With r²SCAN + spin-orbit coupling, we obtain for electrons as charge carriers in anticotunnite magnesium silicide (remark: The undoped crystal's own electrons and holes change the coefficient by 10 μV/K or more up to 10²⁰ per cm³ at 300 K, up to 10²¹ at 600 K and up to 10²¹ at 900 K, and the second set's often at heavier doping and lower temperature too. Those values, of which some even have their sign reversed, hang on the overlap, and on giving electrons and holes the same relaxation time. r2SCAN can close a real gap) a Seebeck coefficient α for a doping density of 1e+18/cm³ at 900 K of 10 uV/K, a Seebeck coefficient α for a doping density of 1e+19/cm³ at 900 K of 10 uV/K, a Seebeck coefficient α for a doping density of 1e+20/cm³ at 900 K of 6 uV/K and a Seebeck coefficient α for a doping density of 1e+21/cm³ at 900 K of -26 uV/K.
Calculations on Ga6Fe6Sc (Immm) with r²SCAN yield an average Bader volume per Sc atom of 11.2 Å³, an average Bader volume per Fe atom of 12.6 Å³ and an average Bader volume per Ga atom of 15.5 Å³.
With r²SCAN, we obtain for Ga2Ca8Ge (C2/m) a magnetization of 0.064 T and a spin polarization at E_F of 69 %.
With r²SCAN, we obtain for Ni9VSb2 (P4/mmm) a heat of formation of -0.12 eV/atom.
Calculations on BaAuSn2 (Cmcm) with r²SCAN yield a CIELAB lightness L* of 76, a CIE a* of 0.00, a b* coordinate in CIELAB colour space of -4 and a CIELAB chroma C* of 4.
Calculations on C4H4Cl6Ga2N2 (P21/c) with r²SCAN yield a r2SCAN gap without SOC of 3.02 eV.
With r²SCAN+rVV10, we obtain for GeSbP (Pm) a G-modulus of 26.7 GPa, an E-modulus of 64.7 GPa, a Poisson's ratio of 0.21, a ρ of 4.90 g cm⁻³, an inverse volume compressibility of 35.2 GPa and an A^U of 0.77.
With r²SCAN, we obtain for ZrCu2TeSeS (C2/m) an elastic tensor component C44 of 17.5 GPa, an elastic tensor component C55 of 20.9 GPa, an elastic tensor component C66 of 18.5 GPa, an elastic tensor component C15 of 16.5 GPa, an elastic tensor component C25 of 7.8 GPa and an elastic tensor component C35 of 9.6 GPa.
Calculations on BiTi5 (P-62m) with r²SCAN yield an occupation n_3d per Ti atom of 3.0, an occupied Ti 3d band centre relative to E_F of -1.31 eV, an occupation n_6s per Bi atom of 1.6, an occupied Bi 6s band centre relative to E_F of -12.31 eV, an occupation n_6p per Bi atom of 3.7 and an occupied Bi 6p band centre relative to E_F of -4.25 eV.
Calculations on electrons as charge carriers in Zn4B6O12Te (I-43m) with r²SCAN + spin-orbit coupling yield a Seebeck coefficient α for a doping density of 1e+18/cm³ at room temperature of -387 uV/K, a Seebeck coefficient α for a doping density of 1e+19/cm³ at room temperature of -198 uV/K and a Seebeck coefficient α for a doping density of 1e+20/cm³ at room temperature of -61 uV/K.
With r²SCAN, we obtain for SnGaAg2S4 (I-4) a mean Bader effective charge Q_B of Ag of 0.43 e, a mean Bader effective charge Q_B of Ga of 1.31 e, a mean Bader effective charge Q_B of Sn of 1.26 e and a mean Bader effective charge Q_B of S of -0.86 e.
With SCAN, we obtain for GeBi2SeTe3 (R3m) (remark: doubtful: it includes the strain energy of another functional's geometry) a heat of formation of -0.13 eV/atom.
Calculations on a H interstitial defect (H_i) in AlSiO3 (P-31m) with DD-RSH-CAM (remark: further charges may be stable) yield a (-1/+1) level relative to the valence band maximum of 5.01 eV and a (-1/+1) level's depth below the conduction band minimum of 3.76 eV.
With HSE06, we obtain for Mn3N (P6_322) (-0.8% biaxial strain in the (10-10) plane) a maximum local spin moment of 3.461 μB.
With r²SCAN, we obtain for BiAgPt4 (F-43m) an average Bader volume per Pt atom of 18.1 Å³, an average Bader volume per Ag atom of 17.0 Å³ and an average Bader volume per Bi atom of 19.6 Å³.
With r²SCAN, we obtain for Cu5MgSc4 (P4/mmm) a Sc 3d partial density of states at the Fermi level per eV per Sc atom of 0.85 and a Cu 3d partial density of states at the Fermi level per eV per Cu atom of 0.10.